Simulation summary

DFT (r2SCAN) gives wakefieldite-(Nd) (NdVO4) (at T = 600 K) a 3rd-order/2nd-order force ratio in percent for thermal displacements with classical statistics of 20, a percentage contribution of four-phonon processes to the scattering of heat-carrying phonons of 13 and a percentage of lattice thermal conductivity from wave-like tunnelling of 9.
DFT (r2SCAN) predicts that tetragonal MgHfZr (P4/nmm, #129) has an electron population outside the atomic regions per formula unit of 0.03.
hybrid DFT (HSE06) predicts that a boron atom occupying a silicon lattice site (BSi) in trigonal Tb2SiCl2 (P-3m1, #164) (remark: 4f levels left out) has a (0/1−) charge transition level above the VBM of 0.03 eV and a (0/1−) charge transition level below the CBM of 0.16 eV.
DFT (r2SCAN) gives the (110) orthorhombic Mg6Ir surface (Cmcm, #63) (Mg termination above 2 Mg) a work function φ of 3.54 eV.
DFT (r2SCAN) predicts that the (111) tetragonal Sc4AuCd3 surface (P4/mmm, #123) has a surface energy σ of 1.32 J/m2.
DFT (r2SCAN) predicts that tetragonal ZnNi2O4 (I41/a, #88) has a magnetization of 0.34 T.
rev-vdW-DF2 gives trigonal IrTeI (P3m1, #156) a lowest optical phonon frequency at Γ (imaginary shown as negative) of 114.2 cm⁻¹, a Tr(κ_L)/3 at room temperature of 13.18 W/(m K), a phonon thermal conductivity κ_ph in the plane normal to c at room temperature of 18.89 W/(m K), a κ_ph ∥ c at room temperature of 1.757 W/(m K) and an average κ_L at room temperature (isotopically pure) of 13.33 W/(m K).
DFT (PBEsol) predicts that tetragonal TaIr (P4/mmm, #123) has a K_0 of 299 GPa.
DFT (r2SCAN) gives Zr3Pd4Sb4 (I-42m) a high-frequency dielectric constant ε_∞ of 17.1, an ε_0 − ε_∞ of 2.89, an optical refractive index of 4.13, an optical anisotropy Δn of 0.025, a below-bandgap Fresnel reflectance of 0.373 and an electronic dipole polarizability of 50.7 Å³ per formula unit.
HSE06+BSE gives trigonal Sr3In3Ge2NbO14 (P321, #150) a ground-state direct-exciton binding energy of 0.691 eV, a lowest bright exciton energy of 3.804 eV and a refractive index at 589 nm including excitonic effects of 2.009.
r2SCAN+rVV10 predicts that monoclinic C12H8Br2O2S (C2/c, #15) has an energy above hull (E_hull) of 268 meV/atom, an atomisation energy per atom of 5.01 eV per atom and a mass density of 2.05 g/cm^3.
DFT (r2SCAN) predicts that trigonal BaZrWO6 (P-31c, #163) has a high-frequency dielectric constant ε_∞ of 3.83, an ε_0 − ε_∞ of 13.7, an optical refractive index of 1.96, an optical anisotropy Δn of 0.253, a below-bandgap Fresnel reflectance of 0.105 and an electronic dipole polarizability of 16.6 Å³ per formula unit.
r2SCAN+rVV10 predicts that P213 CoSi(110) on top of P42/nmc ZrO2(100) has a shortest nearest-neighbor distance across the interface of 1.68 Å and an interface dipole (ID) of 2.49 eV.
r2SCAN+rVV10 gives LaSe2 (I4/mmm) a DOS at E_F of 0.15 per eV per atom.
hybrid DFT (HSE06) predicts that In on Ga's site next to Li on Ga's site in wurtzite GaN (P63mc) has a complex binding energy (energy cost of separating the pair) for In_Ga^{0} + Li_Ga^{1+} -> (In_Ga-Li_Ga)^{1+} of 0.06 eV, a complex binding energy (energy cost of separating the pair) for In_Ga^{0} + Li_Ga^{0} -> (In_Ga-Li_Ga)^{0} of 0.03 eV, a complex binding energy (energy cost of separating the pair) for In_Ga^{0} + Li_Ga^{1-} -> (In_Ga-Li_Ga)^{1-} of 0.02 eV and a complex binding energy (energy cost of separating the pair) for In_Ga^{0} + Li_Ga^{2-} -> (In_Ga-Li_Ga)^{2-} of 0.01 eV.
DFT (r2SCAN) predicts that monoclinic Hg4SnTe4Se (Cm, #8) has an electron effective mass m* of 0.15 m_0.
HSE06 with spin–orbit coupling gives holes in YScO3 (Imma) a 600 K Seebeck coefficient when doped to 1e+18 carriers per cubic centimeter of 630 uV/K, a 600 K Seebeck coefficient when doped to 1e+19 carriers per cubic centimeter of 432 uV/K, a 600 K Seebeck coefficient when doped to 1e+20 carriers per cubic centimeter of 242 uV/K and a 600 K Seebeck coefficient when doped to 1e+21 carriers per cubic centimeter of 99 uV/K.
r2SCAN with HSE06's shift gives amorphous Si0.5C0.11N0.29H0.1 (ρ = 2.714 g/cm³) (remark: a learned potential made the glass; this method failed a lab check: refractive index) a refractive index n at λ = 633 nm of 2.786.
DFT (r2SCAN) predicts that monoclinic CaAl2O4 (P21/m, #11) has a Fröhlich effective mass for holes of 1.8 m_0 and a Frohlich mass (electron) of 1.6 m_0.
r2SCAN with spin–orbit coupling predicts that MnCu4 (I4/m) has a Cu orbital moment for magnetization along the c axis of 0.004 μ_B and an orbital magnetic moment of copper with spins along the a axis of 0.004 μ_B.
r2SCAN+U predicts that tetragonal CoMnTeO6 (P42nm, #102) (at T = 300 K) has a 3rd-order/2nd-order force ratio in percent for thermal displacements with classical statistics of 14, a percentage contribution of four-phonon processes to the scattering of heat-carrying phonons of 3 and a percentage of lattice thermal conductivity from wave-like tunnelling of 1.
DFT (r2SCAN) predicts that double perovskite Ca2ScTaO6 has a K_0 of 169 GPa.
r2SCAN+rVV10 gives the (0001) trigonal ThS2 surface (P-3m1, #164) a surface ionization potential of 7.11 eV.
DFT (PBEsol) gives cubic Fe4AlGe3 (Im-3m, #229) a density of states within about 0.4 eV of the Fermi energy of 0.647 states/eV per atom, a G_H of 96.90 GPa, a VRH Young's modulus of 251.9 GPa, a maximum zone-centre vibrational frequency of the computational cell of 372.1 cm⁻¹, a FeAl–FeGe mixing energy (Pm-3m endmembers as reference) of -41.52 meV/atom and a Poisson's ratio (Hill) of 0.300.